{"formula": "PbB2O3F2", "sg": "P31m", "xc": "r²SCAN", "unit cell volume [Å³]": 83.68, "number of atoms in the cell": 8, "volume per atom [Å³]": 10.46}